Computed values

Compound  Symmetry  Theory  Result
Tb6RhCd5  Immm  r2SCAN meta-GGA  unit cell volume 597.1 Å³; number of atoms in the cell 24
Li2MgZnN2  R3m  r2SCAN meta-GGA  unit cell volume (hexagonal axes) 177.7 Å³; number of formula units Z 3
tetragonal CuPt  P4/nmm, No. 129  GGA-PBEsol  unit cell volume (Z = 2) 52.88 Å³
tetragonal Zr2Pd  I4/mcm, No. 140  r2SCAN meta-GGA  unit cell volume 241.8 Å³; number of atoms in the cell 12
monoclinic Cu3Ba2NaS5  C2/m, No. 12  DFT-LDA  unit cell volume (44 atoms) 869.0 Å³
LaNi7In6  Ibam  GGA-PBE  unit cell volume (Z = 4) 955.4 Å³
tetragonal PdRuZr6  I4/mmm, No. 139  r2SCAN meta-GGA  unit cell volume (16 atoms) 327.2 Å³; volume per atom 20.45 Å³
orthorhombic TiGeSi  Fdd2, No. 43  GGA-PBEsol  unit cell volume 352.1 Å³; number of formula units Z 8; volume per atom 14.67 Å³
tetragonal MoTa2Cd  P4/mmm, No. 123  r2SCAN meta-GGA  unit cell volume (Z = 1) 71.74 Å³; volume per atom 17.93 Å³
GdBiSe3  R3m  r2SCAN+rVV10  unit cell volume (hexagonal axes) 434.4 Å³; number of formula units Z 3
triclinic RuIr2Ti4  P-1, No. 2  r2SCAN meta-GGA  unit cell volume (Z = 2) 206.6 Å³
trigonal CrV6Ge  P3, No. 143  PET-OMat-S (machine-learned potential)  unit cell volume (Z = 3) 318.3 Å³
tetragonal UOSe  P4/nmm, No. 129  PET-OMat-S (machine-learned potential)  unit cell volume (6 atoms) 106.3 Å³
tetragonal SnFe2SrO6  P4/mmm, No. 123  GGA-PBE  unit cell volume (Z = 1) 113.8 Å³; volume per atom 11.38 Å³
C49 ZrSi2  -  PET-OMat (a learned potential that was trained on PBE), at its own relaxed structure and not DFT's  unit cell volume 202.1 Å³; number of formula units Z 4
Sn3Si2C  I-4m2  r2SCAN meta-GGA  unit cell volume (12 atoms) 278.7 Å³
hexagonal Ni6MnGe6  P6/mmm, No. 191  r2SCAN meta-GGA  unit cell volume (Z = 1) 168.6 Å³
cubic ZrMg6O8  Fm-3m, No. 225  MACE-MPA-0 (machine-learned potential)  unit cell volume (Z = 4) 653.9 Å³
tetragonal Hg2GeSe4  I-42m, No. 121  GGA-PBE  unit cell volume (14 atoms) 453.7 Å³
Ba3ZnSe4  R-3c  GGA-PBEsol  unit cell volume (hexagonal axes) 1503 Å³; number of atoms in the cell 48; volume per atom 31.32 Å³
monoclinic ScRbI4  C2/c, No. 15  r2SCAN+rVV10  unit cell volume (Z = 4) 1232 Å³
InYAl  P63/mmc  HSE06 hybrid DFT  unit cell volume 137.2 Å³; number of atoms in the cell 6
monoclinic Cd2ZnO3  Cc, No. 9  r2SCAN meta-GGA  unit cell volume 350.3 Å³; number of formula units Z 4
rhombohedral SnZn5  R32, No. 155  PET-MAD-S 1.6 (machine-learned potential)  unit cell volume (hexagonal axes) 318.8 Å³; number of formula units Z 3